[PET-MAD (a learned potential that was trained on r²SCAN), at its own relaxed structure and not DFT's] α-MoSi2 (space group I4/mmm, no. 139): volume of the unit cell = 79.74 Å³, number of atoms in the cell = 6
[DFT (r2SCAN)] B20 NiSi: volume of the unit cell = 88.98 Å³, number of atoms in the cell = 8
[DFT (r2SCAN)] tetragonal Nb4NiP (space group P4/mcc, no. 124): volume of the unit cell (Z = 2) = 187.2 Å³, volume per atom = 15.60 Å³
[DFT (PBEsol)] tetragonal CGeLaSiW2 (space group P4mm, no. 99): volume of the unit cell (6 atoms) = 97.94 Å³
[DFT (PBEsol)] YMn3Ga9 (space group C2/m) (remark: doubtful: the run may have ended in a false, metastable or unconverged electronic or spin state): volume of the unit cell = 390.8 Å³, number of formula units Z = 2
[DFT (r2SCAN)] CaNiAu5As3 (space group Pmn21): volume of the unit cell (20 atoms) = 382.8 Å³, volume per atom = 19.14 Å³
[DFT (r2SCAN)] orthorhombic InSb (space group Immm, no. 71): volume of the unit cell = 110.0 Å³, number of formula units Z = 2, volume per atom = 27.50 Å³
[DFT (PBE)] Ba2In2Se5 (space group Pbca): volume of the unit cell = 2324 Å³, number of atoms in the cell = 72, volume per atom = 32.28 Å³
[mBEEF] In4Al2N3As3 (space group P3m1): volume of the unit cell = 236.4 Å³, number of atoms in the cell = 12, volume per atom = 19.70 Å³
[DFT (r2SCAN)] tetragonal Hf4InPd15 (space group P4/mmm, no. 123): volume of the unit cell = 316.2 Å³, number of formula units Z = 1
[DFT (r2SCAN)] MgNiAl3 (space group Pnma): volume of the unit cell (20 atoms) = 324.2 Å³
[MACE-MPA-0+D3(BJ) (machine-learned potential)] orthorhombic GeO4Si (space group C2221, no. 20): volume of the unit cell = 344.8 Å³, number of formula units Z = 4